Calculated properties

| Crystal | Symmetry | Theory | Remark | Onset of direct absorption at 1 per μm [eV] | Computed onset above band gap [eV] | Onset of direct absorption at 10 per μm [eV] | Direct absorption at 589 nm [per μm] | Efficiency of an ideal solar cell 0.5 μm thick by direct absorption [%] |
|---|---|---|---|---|---|---|---|---|
| Nd2GdAuO6 | P-1 | r2SCAN shifted to the HSE06 gap | 4f levels left out | 3.69 | 0.25 | 4.13 | 0.00 | 0.7 |
| Tl2MnTe3O12 | R-3m | r2SCAN shifted to the HSE06 gap | - | 3.28 | 0.18 | 3.82 | 0.00 | 2.5 |
| tetragonal Ca2Ga2SiO6(OH)2 | I-42m, No. 121 | r2SCAN shifted to the HSE06 gap | - | 5.84 | 0.30 | 6.76 | 0.00 | 0.0 |
| Na2HgGeO4 | Pmn21 | r2SCAN shifted to the HSE06 gap | - | 3.18 | 0.34 | 3.62 | 0.00 | 2.6 |